Simulation summary

## ScTa2C3 (Immm, no. 71)
r2SCAN meta-GGA results
volume of the conventional unit cell: 136.6 Å³
number of formula units Z: 2

## Li3NbO4 (I4/mmm, no. 139)
r2SCAN meta-GGA results
unit cell volume (Z = 2): 142.5 Å³

## Ta3Mo5 (Imm2, no. 44)
HSE06 hybrid DFT results
unit cell volume: 260.2 Å³
number of formula units Z: 2
volume per atom: 16.26 Å³

## Na4Mg2Sn6B9N9Se16 (P-6m2)
r²SCAN+rVV10 results
volume of the conventional unit cell (46 atoms): 918.6 Å³

## Mg10Os4SiH24 (I4/m, no. 87)
r2SCAN meta-GGA results
volume of the unit cell (78 atoms): 714.5 Å³

## Nb2NiPtSi4 (P-4m2)
PET-OMat-S (machine-learned potential) results
cell volume V: 118.1 Å³
number of atoms in the cell: 8

## PbLu2Se4 (I-4m2, no. 119)
r²SCAN+rVV10 results
cell volume: 385.7 Å³
number of atoms in the cell: 14

## In4P2AsSb (I-4)
r2SCAN meta-GGA results
unit-cell volume: 457.1 Å³
number of formula units Z: 2

## Mg2CdSb2 (Ibca, no. 73)
r2SCAN meta-GGA results
cell volume (80 atoms): 2386 Å³

## Nb7C2 (P2_1, no. 4)
r2SCAN meta-GGA results
volume of the unit cell: 1112 Å³
number of formula units Z: 8
volume per atom: 15.45 Å³

## corundum-type Mg4Ta2O9 (P-3c1)
r2SCAN meta-GGA results
volume of the conventional unit cell: 322.8 Å³
number of atoms in the cell: 30
volume per atom: 10.76 Å³

## RhTa3 (Pm-3m, no. 221)
optB88-vdW results
volume of the unit cell (Z = 1): 68.95 Å³

## Ba6Sb2PI3 (C2/m, no. 12)
r²SCAN+rVV10 results
unit cell volume (24 atoms): 1043 Å³
volume per atom: 43.47 Å³

## AlN (P6_3/mmc, no. 194)
DFT (PBE) results
cell volume: 34.45 Å³
number of atoms in the cell: 4
volume per atom: 8.612 Å³

## Fe8Co2GaSn (I4/mmm, no. 139)
r2SCAN meta-GGA results
unit cell volume (24 atoms): 300.6 Å³

## RuSn4 (I4/mmm)
r2SCAN meta-GGA results
unit cell volume: 241.1 Å³
number of atoms in the cell: 10
volume per atom: 24.11 Å³

## Al3AsSe3 (Amm2, no. 38)
r²SCAN+rVV10 results
volume of the conventional unit cell: 336.7 Å³
number of atoms in the cell: 14

## Ba5P4 (Cmce)
PET-OMAD-S (machine-learned potential) results
unit-cell volume (36 atoms): 1134 Å³
volume per atom: 31.50 Å³

## wurtzite Si0.5Ge0.5 (P6_3mc, no. 186)
DFT (PBE) results
cell volume V: 87.52 Å³
number of atoms in the cell: 4

## FeCoNi2 (Pmma, no. 51)
DFT (PBEsol) results
conventional cell volume (8 atoms): 84.40 Å³
volume per atom: 10.55 Å³

## Cd2SnSiN4 (I-4, no. 82)
DFT-LDA results
cell volume V: 210.2 Å³
number of formula units Z: 2

## Hf4Zr2MnZn5 (Cm, no. 8)
SevenNet-0 (machine-learned potential) results
cell volume V: 430.6 Å³
number of atoms in the cell: 24

## Ca2CuNiGe2 (P-4m2, no. 115)
MS-B86bl results
conventional cell volume (6 atoms): 119.5 Å³
volume per atom: 19.91 Å³

## RbMo2O4 (P21/m)
r2SCAN meta-GGA results
volume of the conventional unit cell: 398.4 Å³
number of atoms in the cell: 28

## Ca2Mg10AlGa3 (C2)
r2SCAN meta-GGA results
cell volume V (32 atoms): 741.1 Å³
volume per atom: 23.16 Å³

## Zn4P2BrCl (I-4)
PBEsol+D3(BJ) results
unit-cell volume (16 atoms): 342.5 Å³

## Cd3HgTe4 (P-43m, no. 215)
r2SCAN meta-GGA results
unit cell volume: 282.6 Å³
number of formula units Z: 1

## GeS2 (P4_2/nmc, no. 137)
r2SCAN meta-GGA results
unit-cell volume (Z = 2): 139.7 Å³

## η-TiNi3 (P63/mmc)
HSEsol results
volume of the conventional unit cell (16 atoms): 175.8 Å³

## ScRhGe (Pnma)
r2SCAN meta-GGA results
unit-cell volume: 199.7 Å³
number of formula units Z: 4

## La2NP (P4/nmm)
r2SCAN meta-GGA results
unit-cell volume: 193.7 Å³
number of formula units Z: 2

## LaNi2Ge2 (I4/mmm, no. 139)
AM05 results
cell volume V: 169.0 Å³
number of formula units Z: 2